DFT results

Crystal; Symmetry; Theory; Result
O1 Te2 Ti2; I4/mmm; r2SCAN+D4; "volume of the conventional unit cell (Z = 2) 226.9 Å³; volume per atom 22.69 Å³"
Ca2 N3 Sc1; Immm; DFT (r2SCAN); volume of the conventional unit cell (12 atoms) 164.5 Å³
Cu1 Ga8 Y2; P4/mmm; DFT (PBE); "volume of the conventional unit cell 208.4 Å³; number of formula units Z 1; volume per atom 18.94 Å³"
Al1 I1 Ni1 O6; P42nm; DFT (r2SCAN); "volume of the conventional unit cell (Z = 2) 180.7 Å³; volume per atom 10.04 Å³"